DFT results

## La2AsSe (I41/amd)
DFT (PBEsol) results
volume of the conventional unit cell (Z = 4): 446.2 Å³